First-principles data

Within r2SCAN+rVV10, the monoclinic CuAl(001)/pyrite-type PtAs2(100) interface (remark: this method failed a lab check: work of separation) is found to have a work of separation W_sep of 2.05 J m⁻².
Within r2SCAN+rVV10, the monoclinic NbSb2(001)/hexagonal GaN(11-20) interface (remark: this method failed a lab check: work of separation) is found to have a work of separation W_sep of 2.05 J m⁻².